formula	space group	case	method	remark	surface energy [J/m²]
CrIrO5(001) surface	C2	-	DFT-r2SCAN	-	0.98
PaRu3B(210) surface	Pm-3m	-	DFT-r2SCAN	-	2.65
Hf2Be2Tl	P4/mbm	(221) surface	DFT-r2SCAN	-	2.11
Sc3CoSi2(101) surface	Pnma	-	DFT-r2SCAN	-	1.24
V5Mn2Ru(210) surface	P4/mmm	-	DFT-r2SCAN	-	2.80
TbNiP(10-13) surface	P6_3/mmc	without spin polarization	DFT-r2SCAN	-	1.62
apatite-type Ba2La3Si3O12F(11-21) surface	-	terminated by F (out of LaOF), with a half layer of Ba2La4, O, O, 2 O, O, LaO (out of LaOF) and SiO2 beneath	DFT-r2SCAN	-	1.04
molybdenum trioxide (MoO3)	P6_3cm	(10-10) surface plane	DFT-r2SCAN	-	0.42
In7Te10	R32	(11-20) surface	r2SCAN+rVV10	-	0.30
KAg2PSe4(100) surface	I-42m	13.7 Å thick film	r2SCAN+rVV10	-	0.30
Si2B7P7(21-31) surface	R3m	-	DFT-r2SCAN	may be polar	1.91
Au5In2	C2/c	(001) surface, 11.3 Å film	DFT-HSE06	doubtful: it includes the strain energy of another functional's geometry	0.85
Ag2PdF4(301) surface	I4/mmm	AgF2-terminated, with Pd beneath	DFT-r2SCAN	-	0.35
InGaPAs(010) surface	Pmm2	6.1 Å thick film	PET-OMAD-S (machine-learned potential)	-	0.70
Ru2B(0001) surface	P6_3/mmc	-	DFT-r2SCAN	-	2.63
ErPt(210) surface	Pnma	-	DFT-r2SCAN	-	1.20